Simulation summary

Sr$_3$CrSn$_2$O$_9$ (space group C2/m) was studied in r2SCAN+U shifted to the HSE06 gap, where its 589 nm refractive index along an indicatrix axis inclined at 31° to a equals 1.99, its refractive index n for 589 nm light polarised at 32° to the c axis equals 2.13 and its refractive index n$_b$ at 589 nm equals 2.16.
Within r2SCAN+rVV10, Cs2MnSe2 (space group Ibam) is found to have a d ln M/d ln V of 0.11 and a bulk modulus of 22.2 GPa.
Within optPBE-vdW, BaTiN2 (space group P4/nmm) is found to have a lowest optical-branch frequency at the BZ center (negative for an imaginary mode) of 80.02 cm^-1.
La2Ni2Al (space group C2/c) was studied in r2SCAN, where its EFG tensor eigenvalue V$_{zz}$ for La equals 10.6 ×10²¹ V/m², its asymmetry parameter η of the La EFG tensor equals 0.66, its magnitude of C$_Q$(La) equals 52.7 MHz, its highest ν$_{NQR}$(La) equals 10.8 MHz, its EFG tensor eigenvalue V$_{zz}$ for Ni equals 6.94 ×10²¹ V/m² and its asymmetry parameter η of the Ni EFG tensor equals 0.11.
Within r2SCAN, Ca$_2$PtIrO$_6$ (space group C2/m) is found to have a highest spin moment in any atom-centred sphere of 0.44 Bohr magnetons.
Mn$_4$NiC$_2$As (space group P$\bar{6}$m2) was studied in PET-OMat-S (machine-learned potential) (remark: without LO-TO splitting), where its maximum zone-center phonon frequency (no LO-TO splitting) equals 590 cm^-1.
Na4(BH4)3Br (space group P2/c) was studied in r2SCAN+rVV10, where its bulk modulus K equals 24 GPa.
Within r2SCAN+rVV10 with HSE06 band edges, an IrO$_2$ (110) contact to ZrNCl monolayer (remark: this method failed a lab check: a barrier's change between two contacts, against spectra) is found to have a barrier height Φ$_{Bn}$ of 1.25 eV and a barrier height Φ$_{Bp}$ of 1.63 eV.
Fm-3m Pt(110) on I41/amd HfSiO4(101), fit 2 was studied in r2SCAN+rVV10 (remark: this method failed a lab check: work of separation), where its interfacial work of separation equals 1.46 J/m^2.
Within r2SCAN+D3(BJ)-ATM, Sn$_3$SiGe$_4$C$_8$ (space group Fmm2) (remark: doubtful: it includes the strain energy of another functional's geometry) is found to have an enthalpy of formation of 0.4 eV/atom.
Within HSE06, the ($\mathrm{Ge_{Zr}}$–$\mathrm{Sc_{Zr}}$) defect complex in monoclinic ZrO$_2$ (remark: the host may rearrange around Ge_Zr–Sc_Zr(+1); the host may rearrange around Sc_Zr(+1)) is found to have a pair binding energy for Fermi level at the host's own trapped hole's level (> 0 is attractive) of 0.16 eV.
Ti$_4$C$_2$AsSe (space group P$\bar{6}$m2) was studied in r2SCAN, where its 11 component of the elastic stiffness tensor in Voigt notation equals 308 GPa, its 12 component of the elastic stiffness tensor in Voigt notation equals 102 GPa, its 13 component of the elastic stiffness tensor in Voigt notation equals 112 GPa, its 33 component of the elastic stiffness tensor in Voigt notation equals 333 GPa and its 44 component of the elastic stiffness tensor in Voigt notation equals 153 GPa.
A $\mathrm{C_{P}}$ center in In$_7$AlP$_8$ (space group F$\bar{4}$3m) (crystallographic site 16e, x/a = 0.88, y/b = 0.88, z/c = 0.88) was studied in r2SCAN+rVV10 with HSE06 band edges, where its (0/−) acceptor level above the valence band equals 0.06 eV and its (0/−) acceptor level below the conduction band equals 1.64 eV.
Ho3Ni6Si2 (space group Im-3m) was studied in r2SCAN, where its volume-specific absorption cross-section σ$_{abs}$/V of a small sphere in H₂O (400–700 nm) equals 18 μm²/μm³ and its volume-specific absorption cross-section σ$_{abs}$/V of a small sphere in H₂O (700–1350 nm) equals 3.6 μm²/μm³.
Within PBEsol, Au$_3$AgIn$_3$Sb$_2$ (space group I$\bar{4}$m2) is found to have a N(E) within ~0.2 eV of E$_F$ of 0.281 states/eV per atom.
Sr$_2$(CN$_2$)F$_2$ (01$\bar{1}$1) (space group P$\bar{3}$m1) was studied in r2SCAN, where its surface formation energy equals 0.4 J/m^2.
TiPd$_3$Be$_2$ (space group P4/mmm) was studied in r2SCAN, where its mean Bader effective charge Q$_B$ of Ti equals 1.27 e, its mean Bader effective charge Q$_B$ of Pd equals -1.44 e and its mean Bader effective charge Q$_B$ of Be equals 1.52 e.
Within r2SCAN, Y3Mg3RhPt2 (space group P-62m) is found to have an EFG tensor eigenvalue V$_{zz}$ for Rh of 1.98 ×10²¹ V/m² and an asymmetry parameter η of the Rh EFG tensor of 0.00.
Pt$_4$Si$_7$ (space group R$\bar{3}$m) was studied in r2SCAN, where its magnetic moment per atom equals 0.0 Bohr magnetons per atom.
cubic Ar (110) on tetragonal CuGaS$_2$ (110) was studied in r2SCAN+rVV10 with HSE06 band edges, where its VBO (Ar relative to CuGaS$_2$) equals -5.15 eV and its CBO (Ar relative to CuGaS$_2$) equals 3.08 eV.
Within r2SCAN, Y$_3$Mg$_3$Pt$_2$Cu (space group P$\bar{6}$2m) is found to have an ε″ (interband, 0.5 eV) of 78, an ε″ (interband, 0.75 eV) of 63, an ε″ (interband, 1 eV) of 37, an ε″ (interband, 1.25 eV) of 27, an ε″ (interband, 1.5 eV) of 14 and an ε″ (interband, 2 eV) of 19.
InSbSe (space group Cm) was studied in r2SCAN+rVV10, where its largest phonon frequency in the Brillouin zone equals 218 cm^-1, its maximum longitudinal phonon frequency at the Gamma point equals 215 cm^-1, its average phonon frequency ⟨ω⟩ equals 120 cm^-1, its Debye temperature θ$_D$ from the average phonon frequency equals 230 K, its max. phononic bandgap width equals 13 cm^-1 and its zero-point energy correction equals 22.3 meV atom⁻¹.
Experiment gives GaN (P63mc) a defect level above the valence band of 1.8 eV (for Mn, acceptor ionization energy) and a defect level below the conduction band of 1.9 eV (film, for Mn, acceptor, optical absorption threshold). Within HSE06, Mn on Ga's site in wurtzite GaN (space group P63mc) is found to have a (2+/+) double donor level above the valence band of 0.48 eV, a (2+/+) double donor level below the conduction band of 2.72 eV, a (+/0) donor level above the valence band of 0.91 eV, a (+/0) donor level below the conduction band of 2.29 eV, a (0/−) acceptor level above the valence band of 1.61 eV and a (0/−) acceptor level below the conduction band of 1.59 eV.
AgZn$_3$ (10$\bar{1}$1) (space group P$\bar{6}$m2) was studied in r2SCAN, where its surface formation energy equals 0.9 J/m^2.